Calculated properties

With PET-OMAD-S (machine-learned potential), we obtain for monoclinic NaAuSe$_2$ (P2$_1$/c, No. 14) a unit cell volume of 380.7 Å³, a number of formula units Z of 4 and a volume per atom of 23.79 Å³.